Q: What does r2SCAN, with independent particles give for HfN₄Sc₄ (I4/m, No. 87)?
A: The film's extinction coefficient k at 248 nm is 1.21 and the film's refractive index n at 248 nm is 2.24.